DFT results

r2SCAN+rVV10, against HSE06's band edges run on vanadium(V) oxide (Pnma), rhenium atom occupying a vanadium lattice site (Re_V) finished: defect's donor level, below the conduction-band bottom = 0.69 eV, defect's deepest level, from the nearer band edge = 1.47 eV
r2SCAN, against HSE06's band edges run on pyrochlore-type lanthanum zirconate, interstitial copper atom (Cu_i) finished: defect's donor level, below the conduction-band bottom = 1.12 eV, defect's deepest level, from the nearer band edge = 1.91 eV, defect's acceptor level, above the valence-band top = 4.49 eV
r2SCAN, against HSE06's band edges run on O6SnTi2 (P-31m), cobalt atom occupying a titanium lattice site (Co_Ti) finished: defect's donor level, below the conduction-band bottom = 2.63 eV, defect's acceptor level, above the valence-band top = 1.48 eV, defect's deepest level, from the nearer band edge = 1.48 eV
r2SCAN+rVV10, against HSE06's band edges run on zinc-blende magnesium telluride, tin atom occupying a tellurium lattice site (Sn_Te) finished: defect's donor level, below the conduction-band bottom = 2.43 eV, defect's acceptor level, above the valence-band top = 1.96 eV, defect's deepest level, from the nearer band edge = 1.37 eV
r2SCAN+rVV10, against HSE06's band edges run on AlAs4In3 (P-43m), chromium atom occupying an indium lattice site (Cr_In) finished: defect's donor level, below the conduction-band bottom = 0.73 eV, defect's acceptor level, above the valence-band top = 0.73 eV, defect's deepest level, from the nearer band edge = 0.31 eV, peak of the defect's emission = 0.52 eV, defect's classical barrier to capture = 0.34 eV
r2SCAN, against HSE06's band edges run on beta-Zn2V2O7 (C2/m), Ge on V's site finished: defect's donor level, below the conduction-band bottom = 2.75 eV, defect's acceptor level, above the valence-band top = 0.83 eV, defect's deepest level, from the nearer band edge = 0.83 eV, peak of the defect's emission = 1.46 eV, defect's classical barrier to capture = 0.40 eV
r2SCAN, against HSE06's band edges run on Al2PSb (I-42d), interstitial nitrogen atom (N_i) finished: defect's donor level, below the conduction-band bottom = 1.69 eV, defect's acceptor level, above the valence-band top = 1.07 eV, defect's deepest level, from the nearer band edge = 0.74 eV
r2SCAN+rVV10, against HSE06's band edges run on titanium nitride fluoride (Pmmn), chromium atom occupying a titanium lattice site (Cr_Ti) finished: defect's donor level, below the conduction-band bottom = 1.48 eV, defect's acceptor level, above the valence-band top = 0.25 eV, defect's deepest level, from the nearer band edge = 0.25 eV
a hydrogen-like model (on r2SCAN's band mass) run on Sn2GeSi (I-42d), interstitial Mg (remark: a hydrogen-like estimate) finished: defect's donor level, below the conduction-band bottom = 0.00 eV, defect's deepest level, from the nearer band edge = 0.01 eV
r2SCAN, against HSE06's band edges run on beta-cadmium diphosphide (P4_32_12), chromium atom occupying a phosphorus lattice site (Cr_P) finished: defect's donor level, below the conduction-band bottom = 1.06 eV, defect's acceptor level, above the valence-band top = 1.08 eV, defect's deepest level, from the nearer band edge = 1.06 eV, peak of the defect's emission = 0.87 eV, defect's classical barrier to capture = 0.56 eV
a hydrogen-like model (on r2SCAN+rVV10's band mass) run on PdSe3Si (C2/m), interstitial sodium atom (Na_i) (remark: a hydrogen-like estimate) finished: defect's donor level, below the conduction-band bottom = 0.08 eV, defect's deepest level, from the nearer band edge = 0.08 eV
r2SCAN+rVV10, against HSE06's band edges run on O7SeTe2 (Pmn2_1), manganese atom occupying a selenium lattice site (Mn_Se) finished: defect's donor level, below the conduction-band bottom = 3.26 eV, defect's acceptor level, above the valence-band top = 1.52 eV, defect's deepest level, from the nearer band edge = 1.96 eV, peak of the defect's emission = 1.10 eV, defect's classical barrier to capture = 0.21 eV
r2SCAN+rVV10, against HSE06's band edges run on SbSe2 (Cmc21), interstitial H finished: defect's donor level, below the conduction-band bottom = 0.85 eV, defect's acceptor level, above the valence-band top = 0.36 eV, defect's deepest level, from the nearer band edge = 0.36 eV, formation energy of interstitial H⁺ at the valence-band top = 0.93 eV
a hydrogen-like model (on r2SCAN+rVV10's band mass) run on 1T-titanium(IV) sulfide, interstitial silver atom (Ag_i) (remark: a hydrogen-like estimate) finished: defect's donor level, below the conduction-band bottom = 0.00 eV, defect's deepest level, from the nearer band edge = 0.00 eV
a hydrogen-like model (on r2SCAN+rVV10's band mass) run on PbS (Pnma), Br on S's site (remark: a hydrogen-like estimate) finished: defect's donor level, below the conduction-band bottom = 0.00 eV, defect's deepest level, from the nearer band edge = 0.00 eV
a hydrogen-like model (on r2SCAN+rVV10's band mass) run on GaHgSbTe (R3m), interstitial potassium atom (K_i) (remark: a hydrogen-like estimate) finished: defect's donor level, below the conduction-band bottom = 0.00 eV, defect's deepest level, from the nearer band edge = 0.00 eV